Simulation summary

According to r2SCAN+rVV10, triclinic C14H14CuN2O6 in P-1 has a unit cell volume (Z = 2) of 724.5 Å³.
According to DFT (PBEsol), rutile TiO2 in P42/mnm has a unit-cell volume (6 atoms) of 62.11 Å³ and a volume per atom of 10.35 Å³.
At the r2SCAN+U level, triclinic NiFe2SiO6 in P-1 shows a conventional cell volume (Z = 2) of 209.8 Å³ and a volume per atom of 10.49 Å³.
According to hybrid DFT (HSE06), monoclinic CaCoGe2O6 in C2/c has a unit cell volume of 482.0 Å³ and a number of atoms in the cell of 40.
At the DFT (PBEsol) level, monoclinic ordered In0.5Ga0.5N in Cm shows a cell volume V (16 atoms) of 213.6 Å³.
According to DFT (r2SCAN), trigonal RbBaGaF6 in P-31c has a volume of the conventional unit cell of 308.0 Å³ and a number of formula units Z of 2.
At the hybrid DFT (HSE06) level, tetragonal La2FeGaC in P4/mmm (remark: doubtful) shows a cell volume (5 atoms) of 112.4 Å³.
According to r2SCAN+rVV10, cubic ErAuSb in F-43m has a volume of the unit cell (12 atoms) of 299.6 Å³.
According to BEEF-vdW, delafossite CuAlO2 in R-3m has a volume of the unit cell (hexagonal axes) of 124.5 Å³ and a number of formula units Z of 3.
According to SOGGA, trigonal CaYAu2Sn2 in P-3m1 has a unit cell volume of 137.7 Å³ and a number of formula units Z of 1.
According to r2SCAN+rVV10, orthorhombic La5Sn2Se2 in Cmce has a volume of the unit cell (Z = 4) of 1079 Å³ and a volume per atom of 29.97 Å³.
At the DFT (r2SCAN) level, CaGaP in Pnma shows a cell volume V (12 atoms) of 260.8 Å³.
According to DFT (PBE), hexagonal HfCo3B2 in P6/mmm has a cell volume V (Z = 1) of 61.29 Å³ and a volume per atom of 10.21 Å³.
According to PET-OMat-S (machine-learned potential), orthorhombic CdHgSSe in P2221 has a cell volume (8 atoms) of 227.3 Å³.
At the OFR2 level, hexagonal BaP in P-6m2 shows a cell volume V of 130.4 Å³ and a number of formula units Z of 2.
At the DFT (PBEsol) level, orthorhombic WNiB in Cmcm shows a unit cell volume of 123.8 Å³ and a number of formula units Z of 4.